Calculated properties

Crystal, Theory, Remark, EF at 300 K [eV], Acceptor transition level relative to the VBM [eV]
"magnesium-doped GaN with a dopant concentration of 10^15.3 cm⁻³, annealed at 1050 °C after growth at 1050 °C, an anion share of 1 and a hydrogen partial pressure of 10^0 bar", r2SCAN, "hydrogen from H2 or its compound with the anion, whichever gives it the lower chemical potential", 0.282, 0.218